{"compound": "NaLi2Mn(CO3)(PO4)", "space_group": "P-1", "method": "r2SCAN+U", "total spin moment [μB per formula unit]": 0.00}
{"compound": "tetragonal Be3MgN4Si", "space_group": "P4_2/m", "method": "HSE", "total spin moment [μB/formula unit]": 0.00}
{"compound": "hexagonal CoCsH3", "space_group": "P6_3/mmc", "method": "r²SCAN", "total spin moment [μB per formula unit]": 1.0}
{"compound": "TlVO2F2", "space_group": "P21", "method": "r²SCAN", "total spin moment per formula unit [μB]": 0.00}
{"compound": "monoclinic Au3PdS8", "space_group": "P2/m", "method": "vdW-DF-cx", "net magnetic moment [μB per formula unit]": 0.00}
{"compound": "monoclinic magnesium scandium sulfide", "space_group": "P2/m", "method": "r²SCAN", "net magnetic moment [μB per formula unit]": 0.00}
{"compound": "monoclinic Cu4F8Rb", "space_group": "C2/m", "method": "r2SCAN+U", "net magnetic moment [μB per formula unit]": 3.00}
{"compound": "BaMg3PbBiF", "space_group": "P4/nmm", "method": "r²SCAN", "magnetic moment [μB/formula unit]": 0.00}
{"compound": "orthorhombic NaPd3Si2", "space_group": "Imm2", "method": "r²SCAN", "magnetic moment [μB per formula unit]": 0.00}
{"compound": "MgCdTeSe", "space_group": "R3m", "method": "r²SCAN", "total magnetization [μB per formula unit]": 0.00}
{"compound": "orthorhombic Au2MnSn6", "space_group": "Immm", "method": "HSE", "total spin moment [μB/formula unit]": 3.71}
{"compound": "orthorhombic Cl2CsGaO", "space_group": "Pbcm", "method": "r²SCAN", "net moment per formula unit [μB]": 0.00}